Calculated properties

We ran r2SCAN+rVV10 on InCrSe3 (space group P21/m) and found that its mean Cr spin moment together with the spin it induces in its surroundings is 3 Bohr magnetons.